Simulation summary

NaTl3Se4 (space group P2/c) was studied in r2SCAN+rVV10, where its enthalpy of formation equals -0.51 eV/atom.

Ca₃SiO(100) grown on BAs(110) was studied in r2SCAN+rVV10, where its work per unit area to separate the interface into two free surfaces equals 0.90 J/m^2 and its closest atomic contact across the interface equals 2.83 angstrom.